Q: What does DFT (PBEsol) give for ordered Sr3Al2As2.5P1.5 in P1?
A: The hole effective mass (harmonic mean over directions) is 0.306 m_0, the polycrystalline shear modulus in the Voigt-Reuss-Hill approximation is 29.50 GPa, the VRH-averaged elastic modulus E is 74.17 GPa, the frequency of the highest optical mode at Γ in the computed cell is 392.2 1/cm, the ΔH_mix relative to Sr3Al2P4 (C2/c) and Sr3Al2As4 (C2/c) is -1.139 meV/atom and the Poisson's ratio ν_H in the Hill approximation is 0.257.